Simulation summary

Q: What does BEEF-vdW give for the inverse trirutile Cr2WO6(100) surface (P42/mnm) (film thickness 9.1 Å) (remark: not the ground state)?
A: The net spin moment is 0.7 μ_B/atom.

Q: What does r²SCAN give for Sc6SnSi2 (Immm)?
A: The net spin moment is 0.0 μ_B/atom.

Task: estimate the r²SCAN result for CaNdCo3 (Cmc21) (remark: 4f moments left out).
Answer: net spin moment 0.0 μ_B/atom

Task: estimate the r²SCAN result for cubic BaNbO3.
Answer: net spin moment 0.0 μ_B/atom

Q: What does r²SCAN give for YbNi5 (P6/mmm)?
A: The net spin moment is 0.5 μ_B/atom.
In the lab, it shows a saturation moment per atom of 0.6 μB (CaCu5 type, along c, saturation moment per rare earth ion, Ni non-magnetic).

Task: estimate the r²SCAN result for B2 CuBe.
Answer: net spin moment 0.0 μ_B/atom

Task: estimate the r²SCAN result for LaOsSi2 (P21/m).
Answer: net spin moment 0.0 μ_B/atom

Task: estimate the r²SCAN result for Au2AlBO4 (I-4).
Answer: net spin moment 0.0 μ_B/atom

Q: What does HSE give for MgBeGeO4 (Pnma)?
A: The net spin moment is 0.0 μ_B/atom.

Q: What does r²SCAN+rVV10 give for CoPd5 (P-62m)?
A: The net spin moment is 0.6 μ_B/atom.

Task: estimate the LDA result for Sc3CoIn2 (P4/mmm) (under biaxial strain of -1.2% in the (110) plane).
Answer: net spin moment 0.0 μ_B/atom

Task: estimate the GGA-PBEsol result for ilmenite CoVO3 (R-3).
Answer: net spin moment 0.4 μ_B/atom

Q: What does r²SCAN+rVV10 give for CrSeBr (chromium selenide bromide) (C2/m)?
A: The net spin moment is 1.0 μ_B/atom.

Task: estimate the r²SCAN result for monticellite (calcium magnesium orthosilicate).
Answer: net spin moment 0.0 μ_B/atom

Q: What does GGA-PBEsol give for PtFePdNi (P2/m)?
A: The net spin moment is 1.1 μ_B/atom.

Task: estimate the r²SCAN result for SmTa26BC26 (P-3m1) (remark: 4f moments left out).
Answer: net spin moment 0.0 μ_B/atom

Q: What does r²SCAN give for La2TiAu3Ge4 (P-4m2)?
A: The net spin moment is 0.1 μ_B/atom.

Task: estimate the r²SCAN+U result for NbV9O10 (I41/a).
Answer: net spin moment 0.0 μ_B/atom

Task: estimate the r²SCANh result for Ca7Ag16BiSe16 (P-3m1).
Answer: net spin moment 0.0 μ_B/atom

Q: What does r²SCAN give for Ca2NiPdGe2 (P-4m2)?
A: The net spin moment is 0.0 μ_B/atom.

Q: What does r²SCAN+rVV10 give for LiTlUTe3 (Cmcm)?
A: The net spin moment is 0.0 μ_B/atom.

Q: What does r²SCAN+D3 give for PrFe4P12 (Im-3) (remark: 4f moments left out)?
A: The net spin moment is 0.0 μ_B/atom.

Task: estimate the LDA result for LaFeO3 (Imma).
Answer: net spin moment 0.6 μ_B/atom
As measured, LaFeO3 (orthorhombic perovskite, Pnma) has a saturation moment per atom of 0.0088 μB (single crystal, in a saturating field, weak ferromagnetic moment of canted antiferromagnet, bulk).

Q: What does GGA-PBEsol give for FeB-type manganese monoboride (Pnma) (udud magnetic order)?
A: The net spin moment is 0.0 μ_B/atom.
When MnB (Pnma) is measured, the saturation moment per atom is 0.96 μB (extrapolated to 0 K).

Q: What does vdW-DF2 give for Co2AlSi (Fm-3m)?
A: The net spin moment is 0.3 μ_B/atom.

Task: estimate the r²SCAN result for ZnInPS (R3m).
Answer: net spin moment 0.0 μ_B/atom

Q: What does r²SCAN+U give for Rb6CeCl8 (Fm-3m)?
A: The net spin moment is 0.1 μ_B/atom.

Q: What does r²SCAN give for VMo2B4 (Immm)?
A: The net spin moment is 0.0 μ_B/atom.

Task: estimate the LDA result for CaMnRuSi2 (I-4m2) (spins parallel).
Answer: net spin moment 0.4 μ_B/atom

Q: What does r²SCAN give for CuZnAuS2 (R3m)?
A: The net spin moment is 0.0 μ_B/atom.

Q: What does r²SCAN+U give for TlHg2MoF6 (Immm)?
A: The net spin moment is 0.1 μ_B/atom.

Task: estimate the r²SCAN+U result for AgMnIrCl6 (P-31c).
Answer: net spin moment 0.0 μ_B/atom